DFT results

- Y$_3$MgRh$_3$Zn$_2$ (Amm2): DFT (r2SCAN) shear modulus 35.3 GPa, Young's modulus 94.8 GPa, Poisson ratio 0.34, density 6.98 g/cm³, hydrostatic bulk modulus 99.7 GPa, universal anisotropy index 0.48